## BaTe2 in P63/mmc
G0W0@r2SCAN results
electrons' onset of fast impact ionisation by G0W0: 4.1 eV
calculated band gap by G0W0, as the ionisation rates use it: 2.26 eV
holes' onset of fast impact ionisation by G0W0: 9.0 eV
lifetime of electrons 15 eV above the conduction bottom by G0W0: 0.54 fs